Simulation summary

Calculations on HoO4N (space group Aem2, no. 39) with BSE on r2SCAN yield a linear dichroism at the N 1s absorption edge of 15.62 Mb and a BSE depth of the lowest-energy N K-edge XAS peak below the CBM of 6.1 eV.